{"formula": "Ca5I4O8Si2Sn", "sg": "P1, triclinic", "xc": "r2SCAN", "unit cell volume [Å³]": 428.2, "number of atoms in the cell": 20}
{"formula": "MnZrF6", "sg": "R-3", "xc": "r2SCAN", "unit cell volume (hexagonal axes, Z = 3) [Å³]": 390.2}
{"formula": "rock-salt BaS", "sg": "Fm-3m", "xc": "PBEsol", "unit cell volume (Z = 4) [Å³]": 255.0}
{"formula": "C7H4NCl", "sg": "P1, triclinic", "xc": "r2SCAN+D4", "unit cell volume (13 atoms) [Å³]": 152.0}
{"formula": "Nb6PdTa", "sg": "I4/mmm, tetragonal", "xc": "PBEsol", "unit cell volume [Å³]": 274.8, "number of atoms in the cell": 16, "volume per atom [Å³]": 17.18}
{"formula": "Fe7Pd", "sg": "Cmmm, orthorhombic", "xc": "PBE", "unit cell volume [Å³]": 196.4, "number of atoms in the cell": 16}
{"formula": "GeS8Sc4Sn", "sg": "R3m, rhombohedral", "xc": "PBEsol", "unit cell volume (hexagonal axes) [Å³]": 948.6, "number of formula units Z": 3, "volume per atom [Å³]": 22.59}
{"formula": "InN6Sc4Y", "sg": "P2/m, monoclinic", "xc": "PBEsol", "unit cell volume [Å³]": 143.3, "number of formula units Z": 1, "volume per atom [Å³]": 11.94}
{"formula": "CdLa4Ni2Sn", "sg": "I4/mcm, tetragonal", "xc": "r2SCAN", "unit cell volume (32 atoms) [Å³]": 890.2}
{"formula": "Bi3Ca7O2", "sg": "I4/mmm, tetragonal", "xc": "r2SCAN+D3(BJ)", "unit cell volume [Å³]": 590.4, "number of formula units Z": 2, "volume per atom [Å³]": 24.60}
{"formula": "AgInSe3Zn", "sg": "Cm, monoclinic", "xc": "r2SCAN+rVV10", "unit cell volume [Å³]": 309.1, "number of atoms in the cell": 12, "volume per atom [Å³]": 25.76}
{"formula": "AlCl6Cs2Na", "sg": "Fm-3m, cubic", "xc": "r2SCAN", "unit cell volume [Å³]": 1085, "number of atoms in the cell": 40, "volume per atom [Å³]": 27.13}
{"formula": "AuB3", "sg": "P-6m2", "xc": "LDA", "unit cell volume [Å³]": 36.50, "number of formula units Z": 1}
{"formula": "Ga3W2Zn9", "sg": "P-3m1, trigonal", "xc": "r2SCAN", "unit cell volume [Å³]": 220.9, "number of atoms in the cell": 14}
{"formula": "P6S3", "sg": "C2/c, monoclinic", "xc": "r2SCAN+D4", "unit cell volume (36 atoms) [Å³]": 907.6, "volume per atom [Å³]": 25.21}
{"formula": "AlB2Mo2", "sg": "P4/mbm, tetragonal", "xc": "r2SCAN", "unit cell volume [Å³]": 108.2, "number of atoms in the cell": 10}
{"formula": "ClCsO3", "sg": "P21/m, monoclinic", "xc": "HSE06", "unit cell volume (Z = 2) [Å³]": 234.0}
{"formula": "MnN3Th2", "sg": "Immm, orthorhombic", "xc": "r2SCAN", "unit cell volume (12 atoms) [Å³]": 173.2}
{"formula": "SmZnThN3", "sg": "R3m", "xc": "r2SCAN", "unit cell volume (hexagonal axes) [Å³]": 317.0, "number of formula units Z": 3}
{"formula": "In2Ga2N3Sb", "sg": "Pm", "xc": "r2SCAN+SOC", "unit cell volume [Å³]": 136.3, "number of formula units Z": 1}
{"formula": "Ti2TaMo3", "sg": "Cmmm", "xc": "r2SCAN+SOC", "unit cell volume (12 atoms) [Å³]": 192.5}
{"formula": "Sn2HfO4", "sg": "P42/mbc", "xc": "MACE-MPA-0 (machine-learned potential)", "unit cell volume [Å³]": 491.3, "number of formula units Z": 4}
{"formula": "PRbZn", "sg": "P63/mmc, hexagonal", "xc": "TM", "unit cell volume (Z = 2) [Å³]": 152.4}
{"formula": "Mo2S2Sb", "sg": "P21/m, monoclinic", "xc": "r2SCAN", "unit cell volume [Å³]": 192.0, "number of atoms in the cell": 10}
{"formula": "molybdenum monocarbide", "sg": "P63/mmc, hexagonal", "xc": "LAK", "unit cell volume (4 atoms) [Å³]": 42.91, "volume per atom [Å³]": 10.73}
{"formula": "TiNiAl2", "sg": "Fm-3m", "xc": "PBEsol", "remark": "doubtful", "unit cell volume [Å³]": 219.6, "number of atoms in the cell": 16}
{"formula": "AgCu6Pt", "sg": "P4/mmm, tetragonal", "xc": "SevenNet-0 (machine-learned potential)", "unit cell volume (8 atoms) [Å³]": 105.0, "volume per atom [Å³]": 13.12}
{"formula": "Eu2Ga6Pb4Zn", "sg": "I4/mmm, tetragonal", "xc": "PBE+U", "unit cell volume [Å³]": 680.2, "number of atoms in the cell": 26, "volume per atom [Å³]": 26.16}
{"formula": "Sn3Te4", "sg": "R-3m", "xc": "r2SCANh", "unit cell volume (hexagonal axes) [Å³]": 684.8, "number of formula units Z": 3}
{"formula": "beryllium chromite", "sg": "Pnma, orthorhombic", "xc": "r2SCAN", "unit cell volume (Z = 4) [Å³]": 252.3}
{"formula": "C10H20N2O6", "sg": "P21/c, monoclinic", "xc": "r2SCAN+rVV10", "unit cell volume (76 atoms) [Å³]": 639.9}
{"formula": "AgCuS", "sg": "Cmcm", "xc": "r2SCAN+rVV10", "unit cell volume [Å³]": 213.0, "number of atoms in the cell": 12, "volume per atom [Å³]": 17.75}